Simulation summary

CuNaSe<sub>3</sub> [C2/c] by r2SCAN meta-GGA => unscreened Drude plasma energy 3.35 eV, smallest eigenvalue of the unscreened plasma frequency tensor 1.59 eV, lowest-energy plasmon 15.59 eV, localised surface plasmon Q factor (−ε<sub>1</sub>/ε<sub>2</sub>) for 633 nm light 0.26, absorptance averaged over the solar spectrum in the opaque limit 59 %, visible light transmittance of a 10 nm film 57 %
NbO<sub>2</sub> (niobium dioxide) [Immm] by r²SCANh => calculated minimum direct band gap 1.82 eV, density 5.24 g cm⁻³, formation energy ΔE<sub>cp</sub> relative to the most competing phases 42 meV per atom [lab value: NbO2 (I41/a): density 5.9 g/cm³ (single crystal, 293 K)]
CoZr<sub>2</sub>As<sub>2</sub> [P6<sub>3</sub>/mmc] by r2SCAN meta-GGA => Zr 4d PDOS per atom integrated over occupied states 3.2, mean energy of the filled zirconium 4d states measured from the Fermi level -3.02 eV, Co 3d PDOS per atom integrated over occupied states 7.9, mean energy of the filled cobalt 3d states measured from the Fermi level -2.18 eV, As 4s PDOS per atom integrated over occupied states 1.5, mean energy of the filled arsenic 4s states measured from the Fermi level -12.19 eV
ordered AuBSe<sub>0.5</sub>S<sub>1.5</sub> [C2], negative charge carriers (e⁻) by HSE06 + spin-orbit coupling => peak relaxation-time-normalized power factor at room temperature with S at least 100 μV K⁻¹ in absolute value 2.3 ×10¹⁰ W/(m K² s), peak relaxation-time-normalized power factor at 600 K with S at least 100 μV K⁻¹ in absolute value 6.9 ×10¹⁰ W/(m K² s)
CrMg<sub>6</sub>N<sub>5</sub> [P6<sub>3</sub>/mcm] by r2SCAN meta-GGA => electron DOS effective mass 25 mₑ, 300 K effective density of conduction-band states N<sub>C</sub> 3.1e+21 cm⁻³, energy of the next same-spin conduction band above the lowest conduction band 0.08 eV, effective mass (holes) 45 mₑ, hole density-of-states effective mass 20 mₑ, valence band effective density of states N<sub>v</sub> at room temperature 2.3e+21 cm⁻³
AlCr<sub>2</sub>YO<sub>6</sub> [R3], R3 ordered phase, 12% dissimilar pairs by PBEsol+U (remark: not the ground state; doubtful: it includes the strain energy of another functional's geometry) => energy per atom referenced to the R3-ordered phase with 100% unlike pairs -2.824 meV per atom
Ru<sub>3</sub>Mo<sub>5</sub> [P4/mmm] by r2SCAN meta-GGA => near-Fermi-level density of states (DOS, window half-width ≈ 0.2 eV) 1.174 states/eV per atom
(10-17) rhombohedral UHf4C5 surface [R-3m] by r2SCAN meta-GGA => work function φ 3.49 eV
IrNi<sub>2</sub>Te<sub>6</sub> [P-31m] by r²SCAN+rVV10 => bulk modulus B<sub>0</sub> 53 GPa
Ca<sub>4</sub>Ir<sub>0.5</sub>Pt<sub>0.5</sub>O<sub>6</sub> [R-3c], substitutionally disordered alloy by r2SCAN meta-GGA => E<sub>form</sub> -2.59 eV/atom
TlNa<sub>2</sub>AsO<sub>4</sub> [I-42m], cell parameters taken from Na<sub>2</sub>TlPO<sub>4</sub> by LAK => calculated band-gap energy 3.73 eV
Ru<sub>5</sub>V<sub>4</sub>Ti [P4/mmm] by r2SCAN meta-GGA => worst-axis resistivity scaling figure of merit ρ<sub>0</sub> × λ 14.1 ×10⁻¹⁶ Ω m², spin polarization P of the electric current 9 %
C8N4S3 [P21/c] by r²SCAN+rVV10 shifted to the HSE06 gap => calculated optical absorption onset relative to E<sub>g</sub> 0.03 eV, photon energy hν at the 10 per micron onset of direct absorption 2.86 eV, 589 nm absorption coefficient due to k-conserving transitions 0.00 per μm, ideal PCE at 0.5 μm absorber thickness (direct transitions only) 14.8 %
β-diniobium carbide, Mg replacing Nb, on 1 of 18 sublattice sites by r²SCAN+SOC (remark: doubtful: it includes the strain energy of another functional's geometry) => ΔE<sub>sub</sub> 2.14 eV
Y<sub>2</sub>B<sub>5</sub> [P2<sub>1</sub>/c], B 1s core level, reference: ZrB2, in space group 191 by r2SCAN meta-GGA => electron binding energy with the Fermi level taken as zero 187.24 eV, core-level shift -0.66 eV, core-level binding energy shift due to initial-state effects -0.66 eV, BE shift due to core-hole screening -0.01 eV
ZnAu<sub>3</sub>Zr [C2/m] by r2SCAN meta-GGA => interband part of Im ε(ω) at a photon energy of 0.5 eV 31, interband part of Im ε(ω) at a photon energy of 0.75 eV 29, interband part of Im ε(ω) at a photon energy of 1 eV 31, interband part of Im ε(ω) at a photon energy of 1.25 eV 36, interband part of Im ε(ω) at a photon energy of 1.5 eV 27, interband part of Im ε(ω) at a photon energy of 2 eV 23